First-principles data

DFT (r2SCAN) gives LiSr3RuO6 [R-3c] a net moment of 0.0 μB per atom.

DFT (r2SCAN) predicts that Sr2MnGe2OS6 [P-421m] has a mean Bader charge (Sr) of 1.60 e, a mean Bader charge (Mn) of 1.26 e, a mean Bader charge (Ge) of 1.66 e, a mean Bader charge (O) of -1.33 e and a mean Bader charge (S) of -1.07 e.

DFT (r2SCAN) gives La6Pd2C [P21/c] an elastic constant (C44) of 15.7 GPa, an elastic constant (C55) of 2.8 GPa, an elastic constant (C66) of 14.1 GPa, an elastic constant (C15) of -1.1 GPa, an elastic constant (C25) of 3.3 GPa and an elastic constant (C35) of 2.3 GPa.

DFT (r2SCAN) predicts that LaZrAsO [P4/nmm] has an interband ε2 (3 eV) of 8.6 and an interband ε2 (5 eV) of 9.1.

hybrid DFT (HSE06) gives Fr3Mn2Cl7 [I4/mmm] a sizes of the largest moments within atomic spheres (Mn) of 4.48 μB.

hybrid DFT (HSE06) predicts that YNi4Ga [Cmmm] has a bulk modulus of 146 GPa.

hybrid DFT (HSE06) predicts that the (01-1) surface of In4Sn3O12 [P1] (ending in O over O and 3 O, from the bulk band edges) has a surface electron affinity of 5.2 eV.

DFT (r2SCAN) gives a (211) slab of MnRu3 [Pmmn] a surface energy of 2.7 J/m².

PET-OMat-S (machine-learned potential) gives Ag2CdSiSe2Te2 [Pm] an energy of formation of -0.3 eV per atom.

hybrid DFT (HSE06) predicts that Hg2TeI2 [I-42d] has a theoretical band gap of 0.9 eV.

r²SCAN+rVV10 predicts that PtWCl6 [Pmmm] has an energy of formation of -0.8 eV per atom.

DFT (r2SCAN) predicts that TaRh5 [Cmmm] (+1% biaxial strain in the (010) plane) has a density of states within about 0.2 eV of the Fermi level of 0.746 states/eV per atom, an energy relative to the unstrained cell of 3.759 meV/atom and a mean in-plane stress, positive in tension of 4.127 GPa.

r²SCAN+U predicts that PaV3O6 [R3] has a hole mass (in the ab plane) of 12 m_e and a hole mass (along c) of 4.0 m_e.

hybrid DFT (HSE06) gives CuAu-ordered Ga0.5Al0.5As [P-4m2] (P = 8 GPa) a theoretical smallest direct gap of 2.038 eV.

DFT (r2SCAN) gives Ti5NbIn4 [P4/mmm] a net moment of 0.1 μB per atom.

DFT (r2SCAN) predicts that a (010) slab of Ti3NiIr2GaAl2 [Amm2] (terminated by Al over Ir) has a work function of 4.6 eV.

r²SCAN+D3(BJ) predicts that Ti5SnIn2O2 [I4/mmm] has a density of states within about 0.4 eV of the Fermi level of 0.773 states/eV per atom.

hybrid DFT (HSE06) predicts that NiFeO(PO4) [Pnma] has a mean altermagnetic splitting in HSE06 of 0.0264 eV.

DFT (r2SCAN) predicts that Ir-193 Mossbauer data on HoIrIn [P-62m] has a mean isomer shift against Ir metal of 1.09 mm/s.

DFT (r2SCAN) predicts that Mg2AlSn [I4/mmm] has a permittivity at 633 nm (ε1) of -31 and a permittivity at 633 nm (ε2) of 38.

DFT (r2SCAN) gives Mo2CdC [P63/mmc] an energy of formation of 0.1 eV per atom.

hybrid DFT (HSE06) gives Ge2BAs [I-42d] a theoretical band gap of 0.6 eV.

hybrid DFT (HSE06) gives substitutional C on the As site in Ca3AsCl3 [Pm-3m] a transition level above valence band (+1/0) of 0.35 eV, a transition level below conduction band (+1/0) of 2.38 eV, a transition level above valence band (0/-1) of 1.16 eV and a transition level below conduction band (0/-1) of 1.57 eV.

LDA+SOC predicts that alpha-arsenic (-1.2% (0001) biaxial strain) has a theoretical band gap of 0.0 eV. Experimentally, unstrained As (amorphous) has a band gap of 1.18 eV (300 K).